tetragonal C1 Si7 (I4̄2m), neutral carbon interstitial, 32-site supercell, μ_Si at the Si-rich limit; SOGGA; ΔEf: 1.90 eV
Sr2CuFeO3S (P4/nmm), neutral Cu vacancy, Cu-rich; r2SCAN; ΔEf: 0.13 eV
cubic Ba1 Na1 Nb1 O6 Zr1 (F4̄3m), neutral sodium interstitial, 30-atom cell, μi = μi(pure element); PBEsol; ΔEf: 1.04 eV
tetragonal Ti-Al compound Ti₅Al₁₁ (P4mm), neutral aluminum monovacancy (site 5 of 7), 32-site supercell, μ_Ti at the Ti-rich limit; MACE-MPA-0 (machine-learned potential); ΔEf: 1.62 eV
hexagonal C2 Ga1 Ge1 Mn4 (P6̄m2), neutral gallium monovacancy, Ga-rich limit; r2SCAN; ΔEf: 1.94 eV
hexagonal La-Ni-Cu compound LaNi₃Cu₂ (P6/mmm), neutral lanthanum monovacancy, 36-atom cell, μi = μi(pure element); WC (remark: doubtful: it includes the strain energy of another functional's geometry); ΔEf: 4.88 eV
monoclinic ordered PbSe₀.₇₅Te₀.₂₅ (C2/m), neutral selenium on the lead site (site 5 of 5), 32-atom cell, μi = μi(pure element); MACE-MPA-0 (machine-learned potential); ΔEf: 1.73 eV
tetragonal Y-Ag-Ga compound Y₂AgGa₉ (P4/mmm), neutral gallium monovacancy (site 2 of 4), 24-atom cell, μi = μi(pure element); r2SCAN (remark: doubtful); ΔEf: 0.93 eV
La5Ga4Al (P4/mmm), neutral Al vacancy, 40-atom cell, from the pure elements; MACE-MPA-0 (machine-learned potential); ΔEf: 1.00 eV
MgHgTe2 (P3m1), neutral Hg vacancy, Hg-rich; r²SCAN+rVV10; ΔEf: 1.81 eV
Rb2Ag2ZrSe2Te2 (C2), neutral Rb vacancy, 36-atom cell, from the pure elements; LDA (remark: doubtful: it includes the strain energy of another functional's geometry); ΔEf: 2.93 eV
tetragonal Ni-Zn-Ga compound Ni₉ZnGa₂ (P4/mmm), neutral gallium on the nickel site (site 3 of 4), 48-atom cell, μi = μi(pure element); PBEsol; ΔEf: -0.56 eV
HfZrInAl (P4mm), neutral In-on-Al antisite, 32-atom cell, from the pure elements; HSE06 (remark: doubtful: it includes the strain energy of another functional's geometry); ΔEf: 0.45 eV
tetragonal palladium indium antimonide Pd₉In₂Sb (P4/mmm), neutral palladium monovacancy (site 4 of 4), 24-atom cell, μi = μi(pure element); PET-MAD-S 1.6 (machine-learned potential); ΔEf: 1.13 eV
trigonal ruthenium platinum nickel germanide Ru₃PtNi₃Ge₄ (P3m1), neutral ruthenium on the germanium site (8-fold site), 33-atom cell, μi = μi(pure element); r2SCAN; ΔEf: 1.79 eV
monoclinic AgZnPO₄ (silver zinc phosphate) (P2₁/c), neutral oxygen monovacancy, lattice site 4e, (x, y, z) = (0.48, 0.54, 0.72), at the O-rich chemical potential; r2SCAN; ΔEf: 3.85 eV
tetragonal Ir-Pt compound IrPt (P4/nmm), neutral platinum monovacancy, 32-site supercell, μ_Pt at the Pt-rich limit; r²SCAN+D3(BJ)-ATM+SOC (remark: doubtful: it includes the strain energy of another functional's geometry); ΔEf: 1.26 eV
monoclinic yttrium palladium arsenide YPdAs₂ (C2/m), neutral arsenic monovacancy (4-fold site), 32-atom cell, μi = μi(pure element); HSE06 (remark: doubtful: it includes the strain energy of another functional's geometry); ΔEf: 1.44 eV
TiNbZn4 (F-43m), neutral Ti-on-Nb antisite, 24-atom cell, from the pure elements; GAM (remark: doubtful: it includes the strain energy of another functional's geometry); ΔEf: -0.11 eV
monoclinic Pd-Au-In compound Pd₅AuIn₆ (P2/m), neutral palladium monovacancy (site 2 of 3), 24-atom cell, μi = μi(pure element); PBEsol; ΔEf: 0.94 eV
rhombohedral potassium sodium gold arsenide KNa₂Au₃As₂ (R3̄m), neutral potassium monovacancy, 32-atom cell, μi = μi(pure element); PBEsol; ΔEf: 1.81 eV
tetragonal Zr-Ti-In compound Zr₂TiIn (P4/mmm), neutral titanium monovacancy, 32-atom cell, μi = μi(pure element); PBEsol; ΔEf: 1.69 eV
In6Ga2Se7S (P3m1), neutral S-on-Ga antisite (next to 1 In and 3 S), 48-atom cell, from the pure elements; mBEEF (remark: doubtful: it includes the strain energy of another functional's geometry); ΔEf: 1.91 eV
rhombohedral scandium zirconium nitride Sc₃Zr₅N₈ (R3̄m), neutral zirconium monovacancy (site 2 of 3), 32-atom cell, μi = μi(pure element); r²SCAN+SOC; ΔEf: 3.72 eV